First-principles data

Within r2SCAN, tetragonal Nb$_8$Re (I4/mmm) is found to have a net magnetic moment of 0.00 μB per formula unit.
cubic Gd$_3$Sc$_8$Ru$_4$ (Fm-3m) was studied in PBE+U (remark: another spin order may be lower), where its net magnetic moment equals 22.41 μB per formula unit.